Simulation summary

- BaEu4La (space group P4/mmm): DFT-r2SCAN formation energy 0.0 eV/atom
- lautarite calcium iodate: DFT-r2SCAN formation energy -1.1 eV/atom [measured: formation enthalpy -239.6 kcal/mol (298 K)]
- AsMo3 (space group Pm-3n, no. 223): DFT-HSE06 formation energy -0.1 eV/atom
- BaGa2Pd2 (space group I4/mmm, no. 139): DFT-r2SCAN formation energy -0.7 eV/atom
- NASICON sodium zirconium phosphate: DFT-r2SCAN formation energy -2.9 eV/atom
- BHNa2O2 (space group Cmcm, no. 63): DFT-r2SCAN formation energy -1.7 eV/atom
- AsRhSr (space group I4_1md, no. 109): DFT-r2SCAN formation energy -1.0 eV/atom
- AuCu2Pt (space group Fm-3m, no. 225): DFT-r2SCAN formation energy -0.1 eV/atom
- MgNi2O3 (space group I4/mmm, no. 139): DFT-r2SCAN formation energy -1.8 eV/atom
- Rb5SrNbP4 (space group Cc): r2SCAN+rVV10 formation energy -0.7 eV/atom
- Au2Zn (space group I4/mmm, no. 139): DFT-PBEsol formation energy -0.2 eV/atom
- HSeY (space group P-6m2, no. 187): MACE-MPA-0+D3(BJ) (machine-learned potential) formation energy -1.6 eV/atom
- S4Sb3 (space group Pnma, no. 62): r2SCAN+rVV10 formation energy -0.3 eV/atom
- GdMgAg (space group P-62m): DFT-r2SCAN formation energy -0.2 eV/atom
- Ge2SSbScSe4 (space group Cm, no. 8): DFT (LDA) (remark: doubtful: it includes the strain energy of another functional's geometry) formation energy -0.6 eV/atom
- Pd2Cu3Au3 (space group Immm): DFT-r2SCAN formation energy -0.1 eV/atom
- Mg2RhSc (space group P4mm, no. 99): DFT-r2SCAN formation energy -0.5 eV/atom
- HgZn2Al3 (space group P-3m1): DFT-r2SCAN formation energy 0.1 eV/atom
- Ir3Ta (space group I4/mmm, no. 139): OFR2 formation energy -0.6 eV/atom
- CsLi3S4Ti (space group R3m, no. 160): HSEsol formation energy -1.5 eV/atom
- As2Ca2MnO2Zn2 (space group I4/mmm, no. 139): DFT-r2SCAN formation energy -1.5 eV/atom
- gibbsite Al(OH)3 (space group P21/c): r2SCAN+rVV10 formation energy -1.9 eV/atom [measured: formation enthalpy -1293 kJ/mol (gibbsite, 298 K)]
- AlGaLa4Zn2 (space group R-3m, no. 166): DFT-r2SCAN formation energy -0.4 eV/atom
- Cd3InNa4 (space group P-4m2, no. 115): DFT-r2SCAN formation energy -0.2 eV/atom